Calculated properties

Formula; Space group; System; Functional; Remark; min. stable charge state [e]
elemental silicon; -; S_Si-Niᵢ pair; HSE06 hybrid DFT; "S_Si–Ni_i(-1) has rearranged away from the named sites; shallow levels aren't counted"; -1
alpha-quartz silicon(IV) oxide; -; C_O-Va_O pair; HSE06 hybrid DFT; "C_O–v_O(-2) has rearranged away from the named sites; shallow levels aren't counted"; -2
anatase titanium(IV) oxide; -; N_O-N_O pair; HSE06 hybrid DFT; "a level of N_O–N_O may be missing; shallow levels aren't counted"; -2
orthorhombic hafnium(IV) oxide; Pca2₁; Si_Hf-Sr_Hf pair; HSE06 hybrid DFT; "some electrons of Si_Hf–Sr_Hf(-4) may be the host's own; shallow levels aren't counted"; -4
zinc-blende GaAs; F-43m; B on Ga's site next to N on As's site; HSE06 hybrid DFT; "B_Ga–N_As(-2) has rearranged away from the named sites; shallow levels aren't counted"; -2
orthorhombic disilicon dinitride oxide; Cmc2₁; B_Si-B_Si pair; HSE06 hybrid DFT; shallow levels aren't counted; -2
α-Al2O3; R-3c; C on Al's site next to F on O's site; HSE06 hybrid DFT; "C_Al–F_O(-4) can rearrange into a lower defect; C_Al–F_O(-4) has rearranged away from the named sites; C_Al–F_O(-4) may not be converged; C_Al–F_O can rearrange into a lower defect; shallow levels aren't counted"; -4
h-boron nitride; P6₃/mmc; B_N-C_N pair; HSE06 hybrid DFT; "B_N–C_N(-3) may not be converged; shallow levels aren't counted"; -3